{"formula": "Tl5PuTe4", "sg": "C2/m", "xc": "r²SCAN+rVV10", "hole eff. mass (c direction) [m0]": 2.0, "hole effective mass along [010] [m0]": 3.4, "mh* (⊥ bc plane) [m0]": 3.5}
{"formula": "Rb4Sc3UTe8", "sg": "R-3m", "xc": "r²SCAN+rVV10", "mh (∥ ab) [m0]": 1.9}
{"formula": "monoclinic Ba3PoO6", "sg": "P2_1/c, monoclinic", "xc": "r²SCAN", "hole effective mass along [010] [m0]": 4.0, "hole effective mass at 10° from the normal to the ab plane [m0]": 5.8, "mh at 10° to [100] [m0]": 8.1}
{"formula": "trigonal LiAc3B2O8", "sg": "P-3m1, trigonal", "xc": "r²SCAN", "mh (∥ ab) [m0]": 2.5, "hole eff. mass (c direction) [m0]": 0.98}
{"formula": "tetragonal C8H24N4P4", "sg": "I4_1/a, tetragonal", "xc": "r²SCAN+rVV10", "mh (∥ ab) [m0]": 3.5, "hole eff. mass (c direction) [m0]": 42}
{"formula": "monoclinic Rb2UIBr5", "sg": "Cm, monoclinic", "xc": "r²SCAN+U", "mh at 8° to [100] [m0]": 4.8, "hole effective mass along [010] [m0]": 7.6, "hole effective mass at 8° from the normal to the ab plane [m0]": 9.1}
{"formula": "monoclinic KLiNbBr6", "sg": "C2/c, monoclinic", "xc": "r²SCAN+rVV10", "mh at 16° to [100] [m0]": 2.5, "hole effective mass at 16° from the normal to the ab plane [m0]": 7.0, "hole effective mass along [010] [m0]": 39}
{"formula": "Sr2PuS4", "sg": "Pbam", "xc": "r²SCAN+rVV10", "hole effective mass along [010] [m0]": 1.7, "hole eff. mass (c direction) [m0]": 3.5, "a-axis hole mass mh,a [m0]": 4.4}
{"formula": "monoclinic Pb2CuO2IBr", "sg": "Cm, monoclinic", "xc": "r²SCAN+rVV10", "mh at 4° to [100] [m0]": 0.53, "hole effective mass along [010] [m0]": 1.2, "hole effective mass at 4° from the normal to the ab plane [m0]": 1.9}
{"formula": "monoclinic C13H12O2S2", "sg": "P2_1, monoclinic", "xc": "r²SCAN+rVV10", "a-axis hole mass mh,a [m0]": 2.8, "hole effective mass along [010] [m0]": 9.7}
{"formula": "K2Mn3S4", "sg": "P2/c", "xc": "r²SCAN", "hole effective mass along [010] [m0]": 1.4, "hole effective mass at 4° from the c axis [m0]": 5.4, "effective mass of holes at 4° to the bc-plane normal [m0]": 39}
{"formula": "monoclinic RbYGeS3", "sg": "P2_1/m, monoclinic", "xc": "r²SCAN+rVV10", "hole effective mass along [010] [m0]": 0.40, "mh* along [101] [m0]": 1.9}
{"formula": "triclinic Si2Te2I", "sg": "P-1, triclinic", "xc": "r²SCAN+rVV10", "mh at 19° to [100] [m0]": 0.29, "hole effective mass mh* at 10° from [010] [m0]": 0.88, "hole effective mass at 11° from the normal to the ab plane [m0]": 2.1}
{"formula": "triclinic Ni4Mo4O17(O2)", "sg": "P1, triclinic", "xc": "r²SCAN+U", "effective mass of holes at 34° to the ac-plane normal [m0]": 23, "mh at 32° to [100] [m0]": 46}
{"formula": "monoclinic Ca2AlOsO6", "sg": "P2_1/c, monoclinic", "xc": "r²SCAN", "mh at 7° to [100] [m0]": 1.5, "hole effective mass along [010] [m0]": 1.6, "hole effective mass at 7° from the normal to the ab plane [m0]": 7.2}
{"formula": "PbGa2Br8", "sg": "C2/m", "xc": "r²SCAN+rVV10", "effective mass of holes at 12° to the bc-plane normal [m0]": 2.0, "hole effective mass along [010] [m0]": 5.0, "hole effective mass at 12° from the c axis [m0]": 7.1}